DFT results

PET-MAD-S 1.6 (machine-learned potential) gives orthorhombic lanthanum zinc silicide (LaZnSi) [Pmmm] a Hill shear modulus of 35.72 GPa, a Young's modulus (Voigt–Reuss–Hill average) of 90.31 GPa, a Poisson's ratio ν_H in the Hill approximation of 0.264, an isotropic aggregate V_P of 4.413 km/s, a polycrystalline transverse sound velocity of 2.499 km/s and an elastic-constant Debye temperature T_D of 293.1 K. r²SCAN+rVV10 gives tetragonal indium aluminum antimonide (InAlSb2) [P-4m2] a B_0 of 52 GPa. r²SCAN+rVV10 with HSE06 band edges predicts that rhombohedral Sb (0001) on a tetragonal GeO2 (100) substrate (remark: this method failed a lab check: a barrier's change between two metals on one substrate) has an n-type Schottky barrier of -0.10 eV and a p-type Schottky barrier of 3.85 eV. DFT-r2SCAN gives orthorhombic mercury phosphide (HgP2) [Pna21] (T/K = 300) an intragrain lattice thermal conductivity along a for a grain size of 100 nm of 0.90 W m⁻¹ K⁻¹, a lattice thermal conductivity κ_L of an individual 100 nm crystallite along the b axis of 0.75 W m⁻¹ K⁻¹ and a lattice thermal conductivity κ_L of an individual 100 nm crystallite along the c axis of 1.5 W m⁻¹ K⁻¹. r²SCAN+rVV10 predicts that tetragonal manganese tin antimonide (MnSnSb2) [I-42d] has an enthalpy of formation of 0.0 eV atom⁻¹. DFT-r2SCAN gives BiCmRu2O7 [Imma] a formation energy per atom including spin-orbit coupling of -1.705 eV atom⁻¹ and a N(E_F) with SOC of 0.20 per eV per atom. DFT-r2SCAN predicts that monoclinic LaCrO5H [P21/c] (T/K = 300) has a median mean free path of heat-carrying phonons of 10 nm, a median group speed of heat-conducting phonon modes of 2.5 km/s and a median lifetime of heat-carrying phonons of 3.4 ps. DFT-r2SCAN gives ZrRhSn [P-62m] an enthalpy of formation of -0.8 eV atom⁻¹. DFT-r2SCAN gives monoclinic CrCaOTe2 [C2/m] a calcium electric field gradient (V_zz) of -3.25 ×10²¹ V/m², an asymmetry parameter η of the Ca EFG tensor of 0.97, a Ca quadrupolar coupling constant C_Q (absolute value) of 3.20 MHz, a position of the highest-frequency peak in the calcium NQR spectrum of 0.617 MHz, an oxygen electric field gradient (V_zz) of 3.15 ×10²¹ V/m² and an asymmetry parameter η of the O EFG tensor of 0.04. r²SCAN+U+rVV10 predicts that monoclinic cobalt gold fluoride (CoAu2F8) [C2/m] has a theoretical E_g of 0.0 eV. r²SCAN+rVV10 gives ZrTiS6 [Pm] an electron effective mass of 1.00 mₑ. r²SCAN with HSE06 band edges gives amorphous HfO2 with a crystalline Hf3TaC4 metal gate, with 7 interfacial O atoms per nm² (remark: a learned potential made the glass; doubtful) a p-type Schottky barrier of 4.456 eV. DFT-r2SCAN predicts that LaMn4Ge6 [Cm] has a number of electrons in occupied 4s states per Ge atom of 1.5, a band center ε_4s − E_F of occupied Ge states of -8.61 eV, a number of electrons in occupied 4p states per Ge atom of 2.8 and a band center ε_4p − E_F of occupied Ge states of -3.06 eV. r²SCAN+rVV10 predicts that monoclinic Ag2BaGeSe3S [Cm] has an energy above the hull (EAH) of 8 meV per atom, an E_coh of 3.83 eV atom⁻¹ and a ρ_calc of 5.65 g/cm³. r²SCAN+rVV10 gives rhombohedral barium iridium silicide (Ba2IrSi) [R3m] a bare Drude plasma energy of 3.03 eV, a smallest principal Drude plasma energy ħω_p of 1.15 eV, an energy of the lowest plasmon mode of 5.73 eV, a negative of the ratio of the real to the imaginary part of the permittivity at 633 nm of 0.18, a solar-weighted absorptance of an optically thick sample of 49 % and a luminous transmittance T_lum for a 10 nm thin film of 43 %. r²SCAN+U gives monoclinic FeZnGe2O6 [P21/c] a hole effective mass along c of 33 mₑ. DFT-r2SCAN gives tetragonal intermetallic WRh3Ga2 [P4/mmm] a reflectivity at 450 nm of 52 %, a reflectivity at 550 nm of 55 %, a reflectivity at 633 nm of 61 % and a reflectivity at 650 nm of 62 %. r²SCAN+rVV10 predicts that orthorhombic rubidium lithium lanthanum telluride (RbLiLa2Te4) [Cmcm] has a theoretical direct band gap of 1.56 eV and a theoretical E_g (with SOC) of 1.27 eV. DFT-r2SCAN gives orthorhombic yttrium scandium iridium oxide (YSc2IrO8) [Cmmm] a spin-orbit-corrected cohesive energy E_coh of 6.00 eV atom⁻¹. r²SCAN+U+rVV10 predicts that rhombohedral rubidium potassium manganese bromide (Rb2KMn3Br9) [R-3m] has an energy above the hull (EAH) of 22 meV per atom and a ρ_calc of 3.99 g/cm³. DFT-HSE06 predicts that triclinic GeSb4SiO13B2 [P1] has an enthalpy of formation of -1.8 eV atom⁻¹. r²SCAN+rVV10 shifted to the HSE06 gap gives monoclinic C10H10Br2Cl6N2Sn [P21/c] a 589 nm refractive index for polarization 9° off the c-axis of 1.79, an index of refraction for b-polarized light (589 nm) of 1.85 and a principal refractive index at 589 nm (axis close to the bc-plane normal) of 1.86. DFT-r2SCAN predicts that monoclinic palladium gold germanide (Pd8Au2Ge) [C2/m] has an interband imaginary permittivity ε″ at 3 eV of 11 and an interband imaginary permittivity ε″ at 5 eV of 5.4. DFT-r2SCAN gives La3MgIn2 [P4/mmm] a worst-axis resistivity scaling figure of merit ρ_0 × λ of 30.8 ×10⁻¹⁶ Ω m² and a degree of spin polarization of the current of -6 %.